With DD-r2SCANH with spin-orbit coupling, we obtain for chalcopyrite P2SnZn a theoretical E_gap of 1.8 eV. Measurements on it find a band gap of 1.66 eV (298 K, direct).
With r2SCAN, we obtain for tetragonal Mg2Pt [I4/mcm, #140] a temperature coefficient of resistance (TCR) at 300 K of 0.37 % per K, a volume resistivity at 77 K of 1.6 μΩ·cm, a 300 K resistivity of a 8 nm line along the most conductive of the three axes of 37 μΩ·cm, a current-weighted MFP at 300 K of 22 nm, a Drude momentum relaxation time at 300 K of 23 fs and an electronic thermal conductivity κe at 300 K estimated using the Wiedemann-Franz law of 69 W/mK.
Calculations on Ta5Fe [P4/mmm] (+2.4% biaxial strain in the (100) plane, other dimensions held) with mBEEF yield a density of states N(E) averaged over approximately EF ± 0.2 eV of 0.956 states/eV per atom, a spin polarization P close to the Fermi level of 6.48 % and a largest local magnetic moment (spin contribution) of 1.789 μB.
Calculations on the orthorhombic IrPd2Te3 (010) surface [Pnma, #62] with r2SCAN (remark: perhaps lowered by a distortion) yield a surface energy γ of 0.5 J/m².
Calculations on hexagonal Cl3P [P63, #173] (pressure: 0.5 GPa) with PET-MAD-S 1.6+D3(BJ) (machine-learned potential) (remark: without LO-TO splitting) yield an ω_max(Γ) of 511 1/cm.
With PET-OMat-S (machine-learned potential), we obtain for Cs2Lu2Bi2S [I4/mmm] (+1.6% uniaxial strain along [100]) a cell volume per atom of 39 A^3/atom.
Calculations on conduction-band electrons in inverse perovskite CInSc3 with HSE06 + spin-orbit coupling yield a maximum power factor divided by relaxation time at 300 K of 3.4 ×10¹⁰ W/(m K² s), a maximum power factor divided by relaxation time at 600 K of 12 ×10¹⁰ W/(m K² s) and a maximum power factor divided by relaxation time at 900 K of 23 ×10¹⁰ W/(m K² s).
With r2SCAN, we obtain for tetragonal Co2Fe2GeSnTi2 [P4mm, #99] a density ρ of 8.17 g cm⁻³, an E_compound − E_competing phases of 102 meV per atom, a cohesive energy of 4.70 eV/atom and a DOS at EF of 0.30 per eV per atom.
With PET-MAD-S 1.6 (machine-learned potential), we obtain for chalcopyrite As2CdGe a formation energy of -0.1 eV/atom. In the lab, it shows a formation enthalpy of -64.8 kJ/mol.
Calculations on monoclinic Cl3HgRb [C2/m, #12] with r2SCAN+rVV10 yield an effective mass of holes in the b direction of 1.4 m0, a hole mass along an axis tilted 24° from [10−1] of 4.8 m0 and a hole mass along an axis tilted 29° from [101] of 7.5 m0.
With r2SCAN+rVV10, we obtain for ZrTe2 [P63mc] a geometric thickness of one layer (without vdW radii) of 3.53 Å, a layer strain upon isolation from the bulk of 0.2 %, a repeat distance per layer in the bulk of 6.88 Å and a shortest interlayer contact of 4.05 Å.
Calculations on Sc2Rh4ZnIn [R-3m] with r2SCAN yield a ħω_p of 4.17 eV, a root-mean-square Fermi velocity of 5.52 ×10⁵ m/s, a bulk resistivity × electron mean free path of 16.4 ×10⁻¹⁶ Ω m², a plasma frequency along the direction where it is lowest of 4.01 eV, a max. plasma freq. of 4.25 eV and a product of bulk resistivity and mean free path (ρ0λ) along the optimal axis of 15.9 ×10⁻¹⁶ Ω m².
With r2SCAN, we obtain for cubic Fe4IrZr [F-43m, #216] an imaginary part of the interband dielectric function at 3 eV of 18 and an imaginary part of the interband dielectric function at 5 eV of 11.
With r2SCAN, we obtain for tetragonal Al16Fe3Pu4 [P4/mmm, #123] a μ0M of 0.037 T and a spin polarization at EF of -7 %.
Calculations on β-FeP4 [C2/c, #15] with HSE06 yield a theoretical E_gap of 1.7 eV. In the lab, FeP4 (monoclinic, P21/c) shows a band gap of 0.32 eV (300 K, thermal gap, twice the resistivity activation energy, resistivity vs temperature).
With r2SCAN+rVV10, we obtain for antifluorite Na2Te a mean atoms-in-molecules (AIM) basin volume for Na of 11.1 Å^3 and a mean atoms-in-molecules (AIM) basin volume for Te of 71.2 Å^3.
Calculations on orthorhombic Ca3Ga2Si3 [Cmcm, #63] with r2SCAN yield a ρλ along the worst axis of 38.0 ×10⁻¹⁶ Ω m².
Calculations on tetragonal BaCa [P4/mmm, #123] with r2SCAN yield a total magnetic moment per atom of 0.0 μB per atom.
With r2SCAN + spin-orbit coupling, we obtain for triclinic H3RbS2 [P-1, #2] an energy separation of the spin-split valence bands of 0.00 meV, a linear-in-k valence-band spin-splitting parameter of 0.00 eV Å, a conduction-band spin splitting of 0.00 meV and a conduction-band spin-splitting coefficient α of 0.00 eV Å.
Calculations on conduction-band electrons in monoclinic SnH5C2PO3 [Cc, #9] with HSE06 + spin-orbit coupling yield a Seebeck coefficient S at T = 900 K and doping concentration 1e+18 cm⁻³ of -664 μV K⁻¹, a Seebeck coefficient S at T = 900 K and doping concentration 1e+19 cm⁻³ of -466 μV K⁻¹, a Seebeck coefficient S at T = 900 K and doping concentration 1e+20 cm⁻³ of -268 μV K⁻¹ and a Seebeck coefficient S at T = 900 K and doping concentration 1e+21 cm⁻³ of -79 μV K⁻¹.
Calculations on tetragonal AsGa2InP2 [I-4m2, #119] with PBEsol yield an isotropic aggregate VS of 2.944 km/s and a θD^el of 344.5 K.
Calculations on conduction-band electrons in tetragonal Bi2IO4Sm [P4/mmm, #123] with r2SCAN + spin-orbit coupling yield a Seebeck coefficient S at T = 300 K and doping concentration 1e+18 cm⁻³ of -332 μV K⁻¹, a Seebeck coefficient S at T = 300 K and doping concentration 1e+19 cm⁻³ of -151 μV K⁻¹ and a Seebeck coefficient S at T = 300 K and doping concentration 1e+20 cm⁻³ of -42 μV K⁻¹.
Calculations on the triclinic Nb3Ta8W2 (210) surface [P-1, #2] with r2SCAN yield a work function of 4.8 eV.
Calculations on monoclinic As4HfNiPd3Ti2 [Pm, #6] with r2SCAN yield a ρλ along the worst axis of 313 ×10⁻¹⁶ Ω m².